Simulation summary

Q: What does r²SCAN+rVV10 give for As4Se2S3 (C2/c)?
A: The distance to the convex hull is 93 meV per atom, the E_coh is 3.05 eV/atom and the ρ_calc is 3.99 g/cc.